compound; space group; functional; remark; result
Fm-3m Na2Te(110) on P31c Ge3N4(10-10); -; r2SCAN+rVV10 with HSE06 band edges; -; "hole barrier from the film into the substrate 0.507 eV; electron barrier from the substrate into the film -0.597 eV"
monoclinic Bi₂SbSe₄; C2/m; r2SCAN+rVV10; metallic, and in good metals electrons carry most of the heat; "Pugh's ratio B/G 4.21; speed of longitudinal sound waves 2.83 km s⁻¹; shear sound velocity 1.20 km s⁻¹; average sound velocity 1.36 km s⁻¹; θ_D 130 K; minimum phonon thermal conductivity 0.30 W/mK"